TaW₃N [P4/nmm, #129] was studied in r²SCAN, where its B0 equals 330 GPa.

Sc₂Co₃Si₅ [C2/c, #15] was studied in r²SCAN, where its B0 equals 161 GPa.

HgZnSeTe [P3m1, #156] was studied in SevenNet-0 (machine-learned potential), where its B0 equals 41 GPa.

Y₃Pt₁₂Al [P4/mmm, #123] was studied in r²SCAN, where its B0 equals 197 GPa.

Within r²SCAN, Ir₆ZnGa₅ [Immm, #71] is found to have a B0 of 247 GPa.

Within HSE, LiMgPtBi [F-43m, #216] is found to have a B0 of 83 GPa.

Within r²SCAN+U, CoIrO₄ [Cmmm, #65] is found to have a B0 of 179 GPa.

Within r²SCAN, SrAsF₅ [Pbcm, #57] is found to have a B0 of 41 GPa.

Fe₃Mo [Pm-3n, #223] was studied in PET-OMat-S (machine-learned potential), where its B0 equals 198 GPa.

Within r²SCAN, LaMg₃P₃ [P6₃/mmc, #194] is found to have a B0 of 64 GPa.

Sn2O3 [R-3] was studied in r²SCAN, where its B0 equals 29 GPa.

Within MACE-MPA-0 (machine-learned potential), Mn₂NiAl₃ [P4/mmm, #123] is found to have a B0 of 138 GPa.